- ordered In0.25Ga0.75N (Pm): PET-OMat-S (machine-learned potential) cell volume V (8 atoms) 102.2 Å³
- La2BeNiO6 (Fm-3m): r2SCAN+U cell volume V (40 atoms) 416.4 Å³
- Pt6CuSb (Fm-3m): SG4 cell volume V (Z = 4) 485.8 Å³, volume per atom 15.18 Å³
- Pb2CrReO6 (Fm-3m): GGA-PBEsol (remark: doubtful) cell volume V (40 atoms) 478.7 Å³, volume per atom 11.97 Å³
- LaPdZnGa2 (I-4m2): r2SCAN meta-GGA cell volume V 196.1 Å³, number of atoms in the cell 10, volume per atom 19.61 Å³
- Mg2Zr3 (P-3m1): r2SCAN+rVV10 cell volume V 115.3 Å³, number of formula units Z 1
- ZnInAlSe4 (I-4): r2SCAN+rVV10 cell volume V (14 atoms) 356.4 Å³, volume per atom 25.46 Å³
- Nb3Co3SnGeSi2 (Pm): PET-OMat-S (machine-learned potential) cell volume V (Z = 1) 157.6 Å³